PET-MAD-S 1.6 (machine-learned potential) run on BiClS2Sr [C2/m] finished: volume of the conventional unit cell = 589.2 Å³, number of atoms in the cell = 20
r2SCAN+U run on Pu(SeO3)2 [P21/c] finished: volume of the conventional unit cell = 528.1 Å³, number of atoms in the cell = 36, volume per atom = 14.67 Å³
DFT (PBEsol) run on CGeSn2 [P3m1] finished: volume of the unit cell (16 atoms) = 346.5 Å³
DFT (PBEsol) run on BH4K [F-43m] finished: volume of the unit cell = 324.2 Å³, number of atoms in the cell = 24, volume per atom = 13.51 Å³
rVV10 run on S3Sb2Sc2Se3 [Pm] finished: volume of the unit cell = 255.7 Å³, number of atoms in the cell = 10
DFT (r2SCAN) run on AsLaOPd [R-3m] finished: cell volume V (hexagonal axes) = 461.3 Å³, number of formula units Z = 6
DFT (PBEsol) run on cubic perovskite CsCaCl3 [Pm-3m] finished: unit-cell volume (5 atoms) = 153.6 Å³, volume per atom = 30.71 Å³
DFT (PBE) run on SSeZr [R3m] finished: unit cell volume (hexagonal axes, 36 atoms) = 913.4 Å³